trigonal actinium zirconium ruthenium oxide AcZrRuO₆ [P312]
functional: r²SCAN
total spin moment: 0.00 μB/formula unit

tetragonal zinc manganese oxide Zn₃MnO₄ [I4̄2m]
functional: r²SCAN+U
total spin moment: 0.00 μB/formula unit

orthorhombic intermetallic Y₃Fe₄Al₇ [Immm]
functional: PBE
magnetic moment per formula unit: 0.00 μB

orthorhombic molybdenum nitride Mo₃N₂ [Fddd]
functional: vdW-DF-cx
net magnetic moment: 0.00 μB/formula unit

hexagonal intermetallic Mg₆IrAl₂ [P6̄2m]
functional: r²SCAN
net magnetic moment: 0.00 μB per formula unit

tetragonal intermetallic InGaBi₂ [I4̄2d]
functional: r²SCAN
magnetic moment: 0.00 μB/formula unit

orthorhombic intermetallic Pd₅Al₃ [Pbam]
functional: r²SCAN
magnetic moment per formula unit: 0.00 μB

orthorhombic rubidium copper fluoride RbCuF₄ [Pmmn]
functional: r²SCAN
total magnetic moment: 0.00 μB/formula unit